| compound | space group | method | ratio of absorption cross-section to particle volume for a small sphere suspended in water at wavelengths of 400 to 700 nm [μm²/μm³] | ratio of absorption cross-section to particle volume for a small sphere suspended in water at wavelengths of 700 to 1350 nm [μm²/μm³] |
|---|---|---|---|---|
| MgNiIrAl | No. 216 | r2SCAN meta-GGA | 22 | 5.2 |